When AgSbO2F2 (C2/c) is calculated with r2SCAN+U+rVV10, the energy of formation is -1.72 eV per atom.